Simulation summary

- Tl₂CaMnCl₆ (R3̄): r²SCAN+U+rVV10 Cl quadrupolar coupling magnitude 10.5 MHz, highest nuclear quadrupole resonance frequency of chlorine 5.24 MHz
- CoMnO₃ (R3̄): r²SCAN+U Mn quadrupolar coupling magnitude 7.30 MHz, highest nuclear quadrupole resonance frequency of manganese 2.19 MHz, Vzz(O) -6.58 ×10²¹ V/m², EFG asymmetry (O) 0.12, O quadrupolar coupling magnitude 4.07 MHz, highest nuclear quadrupole resonance frequency of oxygen 1.22 MHz
- Ruddlesden–Popper SrDy₂Al₂O₇: r²SCAN Al quadrupolar coupling magnitude 5.71 MHz, highest nuclear quadrupole resonance frequency of aluminum 1.71 MHz
- Zr₃NiIrAuZn₃ (P6̄): r²SCAN Ni quadrupolar coupling magnitude 23.8 MHz, highest nuclear quadrupole resonance frequency of nickel 11.9 MHz, Vzz(Zn) 2.84 ×10²¹ V/m², EFG asymmetry (Zn) 0.95, Zn quadrupolar coupling magnitude 8.38 MHz, highest nuclear quadrupole resonance frequency of zinc 2.23 MHz
- Yb₄As₂O (I4/mmm): r²SCAN O quadrupolar coupling magnitude 2.38 MHz, highest nuclear quadrupole resonance frequency of oxygen 0.714 MHz
- CaInSb (Cmcm): r²SCAN+rVV10 In quadrupolar coupling magnitude 268 MHz, highest nuclear quadrupole resonance frequency of indium 42.1 MHz, Vzz(Sb) -16.1 ×10²¹ V/m², EFG asymmetry (Sb) 0.13, Sb quadrupolar coupling magnitude 212 MHz, highest nuclear quadrupole resonance frequency of antimony 63.3 MHz
- ScZr₂Sb₂ (P4/mbm): r²SCAN Zr quadrupolar coupling magnitude 25.0 MHz, highest nuclear quadrupole resonance frequency of zirconium 7.47 MHz, Vzz(Sb) 4.68 ×10²¹ V/m², EFG asymmetry (Sb) 0.40, Sb quadrupolar coupling magnitude 61.4 MHz, highest nuclear quadrupole resonance frequency of antimony 17.9 MHz
- MnFeCoGa (Pmmm): r²SCAN Ga quadrupolar coupling magnitude 3.25 MHz, highest nuclear quadrupole resonance frequency of gallium 1.78 MHz
- BaPt4B (Pnma): r²SCAN B quadrupolar coupling magnitude 0.593 MHz, highest nuclear quadrupole resonance frequency of boron 0.313 MHz
- Mn₃GeCl₈ (R3̄m): r²SCAN+U+rVV10 Ge quadrupolar coupling magnitude 7.10 MHz, highest nuclear quadrupole resonance frequency of germanium 1.18 MHz
- CaTaNb₂O₈ (Cmmm): r²SCAN Ta quadrupolar coupling magnitude 884 MHz, Vzz(Nb) 6.97 ×10²¹ V/m², EFG asymmetry (Nb) 0.41, Nb quadrupolar coupling magnitude 54.0 MHz, highest nuclear quadrupole resonance frequency of niobium 8.87 MHz
- Na2Ca2NpO6 (C2/m): r²SCAN+U Ca quadrupolar coupling magnitude 3.18 MHz, highest nuclear quadrupole resonance frequency of calcium 0.682 MHz
- La₂MnZn₃Ge₄ (P4̄m2): r²SCAN Mn quadrupolar coupling magnitude 11.9 MHz, highest nuclear quadrupole resonance frequency of manganese 3.58 MHz
- MgPd₁₄Bi (P4/mmm): r²SCAN Bi quadrupolar coupling magnitude 57.5 MHz, highest nuclear quadrupole resonance frequency of bismuth 9.58 MHz
- Ti₂NbGe (P4/mmm): r²SCAN Nb quadrupolar coupling magnitude 46.8 MHz, highest nuclear quadrupole resonance frequency of niobium 7.79 MHz, Vzz(Ge) -3.77 ×10²¹ V/m², EFG asymmetry (Ge) 0.00, Ge quadrupolar coupling magnitude 17.8 MHz, highest nuclear quadrupole resonance frequency of germanium 2.97 MHz
- Pd₈CuGa₂ (Immm): r²SCAN Ga quadrupolar coupling magnitude 4.78 MHz, highest nuclear quadrupole resonance frequency of gallium 2.61 MHz
- ordered Ba₀.₅Sr₀.₅In₀.₅Ga₀.₅ (Amm2): r²SCAN Sr quadrupolar coupling magnitude 13.5 MHz, highest nuclear quadrupole resonance frequency of strontium 2.24 MHz, Vzz(In) 9.24 ×10²¹ V/m², EFG asymmetry (In) 0.07, In quadrupolar coupling magnitude 173 MHz, highest nuclear quadrupole resonance frequency of indium 28.7 MHz
- BaGa (Pnma): r²SCAN Ga quadrupolar coupling magnitude 34.4 MHz, highest nuclear quadrupole resonance frequency of gallium 17.2 MHz
- nickel sulfate (Pmn2₁): r²SCAN+U S quadrupolar coupling magnitude 5.05 MHz, highest nuclear quadrupole resonance frequency of sulfur 2.53 MHz
- Rb3CaCe3Se8 (R-3m): r²SCAN+rVV10 Ca quadrupolar coupling magnitude 0.887 MHz, highest nuclear quadrupole resonance frequency of calcium 0.190 MHz
- TiTa₂NbC₄ (P2/m): r²SCAN Nb quadrupolar coupling magnitude 8.23 MHz, highest nuclear quadrupole resonance frequency of niobium 1.36 MHz
- Ba₂SrY₂Cu₂PtO₁₀ (C2/m): r²SCAN+U Sr quadrupolar coupling magnitude 38.6 MHz, highest nuclear quadrupole resonance frequency of strontium 6.16 MHz, Vzz(Y) -5.69 ×10²¹ V/m², EFG asymmetry (Y) 0.76, Vzz(Cu) -8.26 ×10²¹ V/m², EFG asymmetry (Cu) 0.14